Calculated properties

DFT (r2SCAN) predicts that PbFCl-type EuBrF has a unit cell volume of 129.1 Å³ and a number of atoms in the cell of 6.

EAM (force field) predicts that W3Ni (Pm-3m) has a cell volume V (4 atoms) of 63.40 Å³.

DFT (r2SCAN) gives In4CSeS (Imma) a conventional cell volume of 668.7 Å³ and a number of formula units Z of 4.

DFT (LDA) gives HfTaC2 (R-3m) a conventional cell volume (hexagonal axes) of 136.2 Å³, a number of formula units Z of 3 and a volume per atom of 11.35 Å³.

N12 gives AgZn2GaTe4 (I-42m) a unit cell volume (Z = 2) of 467.6 Å³.

DFT (r2SCAN) gives BaPdZn3 (Pm-3m) a unit cell volume of 117.0 Å³ and a number of formula units Z of 1.

MACE-MPA-0 (machine-learned potential) predicts that Bi2ScAlO6 (P4/mmm) has a unit cell volume (10 atoms) of 123.6 Å³.

r2SCAN+rVV10 gives Zn(OH)2 (P-3m1) a unit cell volume of 39.50 Å³ and a number of formula units Z of 1.

PET-OMat-S (machine-learned potential) gives AuO (P21/c) a unit-cell volume (Z = 4) of 123.5 Å³.

MS-PBEl predicts that TiNiAs (P63/mmc) (remark: doubtful: it relaxed to a cell whose proportions differ from the given one's by over 8%) has a unit cell volume of 85.55 Å³ and a number of atoms in the cell of 6.

PBE+U predicts that CoZnFe4O8 (F-43m) has a unit cell volume (56 atoms) of 620.5 Å³.

r2SCAN+rVV10 predicts that Th4AsSe2S (P2/m) has a unit cell volume of 204.4 Å³ and a number of atoms in the cell of 8.